DFT results

compound & space group & case & method & remark & result \\
\hline
Ba$_3$Lu$_4$O$_9$ & R32, no. 155 & O-site vacancy, defect on 9d at 0.55, 0, 0, under the growth conditions where it forms most easily & r2SCAN with HSE06 band edges & further charges may be stable; The perfect crystal gains by a distortion that a defect or a carrier set off in another calculation, so it is probably unstable at 0 K, and these numbers are for the undistorted form; From another starting structure this defect rearranged the whole cell, so a lower form exists, its energies are upper limits, and its levels may be wrong & formation energy in the +2 charge state with the Fermi level at the valence band maximum -5.69 eV; formation energy in the +1 charge state with the Fermi level at the valence band maximum -2.72 eV; formation energy in the 0 charge state with the Fermi level at the valence band maximum 1.17 eV \\
MoCrCoIr & Pmmm, no. 47 & - & r2SCAN & - & Curie point 970 K; T$_{MFA}$ 1170 K; paramagnetic Curie temperature θ$_p$ 311 K \\
Co$_3$Ga & P6$_3$/mmc, no. 194 & - & r2SCAN & - & maximum local magnetic moment 1.77 μ_B; magnetization 1.27 T; modulus of the electron spin polarization P(E$_F$) 73 % \\
TiSnO$_4$ & I4$_1$md, no. 109 & - & PBEsol & - & cell volume per atom 11 Å³/atom \\
Pd8As2S & C2/m & - & r2SCAN & - & number of electrons in occupied 4d states per Pd atom 9.2; occupied Pd 4d band center relative to the Fermi level -2.99 eV; number of electrons in occupied 4s states per As atom 1.6; occupied As 4s band center relative to the Fermi level -12.37 eV; number of electrons in occupied 4p states per As atom 3.4; occupied As 4p band center relative to the Fermi level -5.19 eV \\
Rb$_3$La$_2$SmS$_6$ & C2/m, no. 12 & - & r2SCAN+rVV10 & 4f levels left out & energy above the convex hull 2 meV atom⁻¹; density ρ 4.10 g/cc \\
half-Heusler lanthanum platinum bismuthide & - & - & PBEsol & - & B$_0$ 89 GPa \\
Pb$_3$MgZnTe$_5$ & R3m, no. 160 & - & PBEsol & - & cell volume per atom 30 Å³/atom \\
Al$_5$PAs$_2$Sb$_2$ & I$\bar{4}$m2, no. 119 & constrained to the Ga$_5$PAs$_2$Sb$_2$ lattice & PET-OMAD-S+D3(BJ) (machine-learned potential) & - & C$_{44}$ 43.43 GPa; VRH Poisson's ratio 0.312; polycrystalline longitudinal sound velocity 5.370 km s⁻¹; transverse elastic wave velocity in the polycrystal 2.808 km s⁻¹; elastic Debye temperature θ$_D$ 326.4 K \\
Mn$_5$PdPt$_6$ & Immm, no. 71 & - & r2SCAN & - & cell volume per atom 15 Å³/atom \\
Ca2CdBr6 & C2/m & - & r2SCAN+rVV10 & - & m*$_e$ (∥ layers) 0.41 m_e; electron effective mass for density of states calculations 0.43 m_e; conduction band effective density of states N$_c$ at 300 K 7e+18 cm^-3; energy separation between the two lowest conduction bands 1.49 eV; m$_h$ 1.6 m_e; intralayer hole effective mass 4.3 m_e \\
FePt$_4$Zn$_3$ & Pmma, no. 51 & - & r2SCAN & - & calculated SOC-corrected band gap 0.00 eV \\
BaCdPF & R$\bar{3}$m, no. 166 & - & r2SCAN & - & density ρ 5.28 g/cc; formation energy with respect to competing phases 24 meV atom⁻¹; cohesive energy E$_c$ 3.87 eV per atom \\
In$_3$GaN$_3$Sb & Pm, no. 6 & - & r2SCAN & - & average of the 4 shortest interatomic distances from the N site 2.190 Å \\
BaBAsO$_5$ & P3$_1$21, no. 152 & hole-type charge carriers & r2SCAN with spin–orbit coupling & - & 600 K Seebeck coefficient when doped to 1e+18 carriers per cubic centimeter 726 μV K⁻¹; 600 K Seebeck coefficient when doped to 1e+19 carriers per cubic centimeter 527 μV K⁻¹; 600 K Seebeck coefficient when doped to 1e+20 carriers per cubic centimeter 328 μV K⁻¹; 600 K Seebeck coefficient when doped to 1e+21 carriers per cubic centimeter 119 μV K⁻¹ \\
Ti$_3$VWC$_5$ & R3m, no. 160 & B substitutional on C (site 4 of 5), 1 in every 20 substituted & PBEsol & - & energy of substitution -0.3 eV \\
LuSH & P6$_3$/mmc, no. 194 & - & PBEsol & without LO-TO splitting & maximum zone-center phonon frequency (no LO-TO splitting) 1291 cm-1 \\
Ce2Rh3Si5 & Ibam & - & r2SCAN & - & net spin moment 0.0 μB/atom \\
K$_2$PaTeO$_6$ & P4mm, no. 99 & - & r2SCAN & - & visible light transmission (VLT) through a 10 nm film 90 %; spectral width of the hyperbolic regime 0.71 eV; mean imaginary dielectric constant ε₂ due to interband transitions at wavelengths of 800 to 2500 nm 0.00 \\
MnSnMoO$_6$ & P4$_2$nm, no. 102 & - & HSE06 & - & largest sphere-integrated Mn moment magnitude 3.44 μ_B; largest sphere-integrated Mo moment magnitude 0.53 μ_B \\
In$_2$CrNpO$_8$ & Cmmm, no. 65 & - & r2SCAN & - & electron effective mass along c 16 m_e; m$_e$*[010] 38 m_e; electron effective mass along [100] 39 m_e \\
NaGdCl$_4$ & P$\bar{1}$, no. 2 & - & HSE06 & - & high-frequency dielectric constant 2.97; index of refraction (n) 1.72; birefringence magnitude 0.058; below-bandgap Fresnel reflectance 0.070; high-frequency polarizability α$_∞$ 14.1 Å³ per formula unit \\
potassium niobate (KNbO$_3$) & Amm2, no. 38 & sheared by +3% between the [001] and [100] axes & mBJ & doubtful & harmonic average of the effective mass of holes over crystal directions 1.838 m_e \\
Zn$_3$Cd$_5$Se$_4$Te$_4$ & Cm, no. 8 & - & PBEsol & - & formation enthalpy -0.5 eV per atom \\